Calculated properties

compound  space group  method  result
claudetite (As2O3)  P21/c, No. 14  HSEsol  volume of the conventional unit cell (Z = 4) 316.6 Å³; volume per atom 15.83 Å³
silver cadmium indium sulfide AgCdInS3  Cc, No. 9  r2SCAN  conventional cell volume (Z = 4) 598.6 Å³; volume per atom 24.94 Å³
thallium ruthenium oxide TlRuO4  P21/c, No. 14  r²SCAN+U  unit cell volume (24 atoms) 291.1 Å³; volume per atom 12.13 Å³
covellite CuS  P63/mmc  PET-OMat (a learned potential that was trained on PBE), at its own relaxed structure and not DFT's  cell volume (Z = 6) 205.2 Å³
yttrium nickel hafnium oxide Y2NiHfO6  P21/c, No. 14  r²SCAN+U  unit cell volume 240.4 Å³; number of formula units Z 2
lithium manganese iron oxide Li5Mn2Fe3O10  P-1, No. 2  r²SCAN+U  volume of the unit cell 183.6 Å³; number of atoms in the cell 20
titanium osmium oxide Ti2OsO6  P21/c, No. 14  r²SCAN+U  cell volume 188.6 Å³; number of atoms in the cell 18
lithium oxide LiO  P-62m, No. 189  optB88-vdW  unit cell volume (12 atoms) 101.0 Å³